K2O9Si4 (P63/m) was studied in HSEsol, where its unit cell volume (Z = 2) equals 354.9 Å³ and its volume per atom equals 11.83 Å³.

Within DFT-PBEsol, HoCuAs2 (P4/nmm) is found to have a unit cell volume (Z = 2) of 143.2 Å³.

Within DFT (LDA), MoZn4Zr (F-43m) is found to have a unit cell volume (24 atoms) of 342.4 Å³ and a volume per atom of 14.27 Å³.

Hf2S7SeSn2 (P3m1) was studied in PET-OMAD-S+D3(BJ) (machine-learned potential), where its unit cell volume equals 252.5 Å³, its number of formula units Z equals 1 and its volume per atom equals 21.04 Å³.

Within DFT (r2SCAN), Ga4W (Im-3m) is found to have a unit cell volume of 199.6 Å³ and a number of atoms in the cell of 10.

Within r2SCAN+rVV10, InKS10Sn4 (C2/m) is found to have a unit cell volume (Z = 4) of 1612 Å³.

BrMoP (P63mc) was studied in PET-MAD-S 1.6+D3(BJ) (machine-learned potential), where its unit cell volume (Z = 2) equals 116.1 Å³ and its volume per atom equals 19.35 Å³.

beta-Li2SO4 (P21/c) was studied in RPBE, where its unit cell volume (Z = 4) equals 368.2 Å³.

Fe2NiInN (P4/mmm) was studied in DFT (r2SCAN), where its unit cell volume (Z = 1) equals 59.00 Å³.

Al5Fe2Ti (I4/mmm) was studied in DFT (r2SCAN), where its unit cell volume (Z = 2) equals 225.8 Å³.

Within GFN1-xTB (tight binding), Ge2Si3 (C2/m) is found to have a unit cell volume of 457.8 Å³, a number of atoms in the cell of 20 and a volume per atom of 22.89 Å³.

Within DFT (r2SCAN), K3TaBi2O9 (P4/mmm) is found to have a unit cell volume (Z = 1) of 210.5 Å³ and a volume per atom of 14.03 Å³.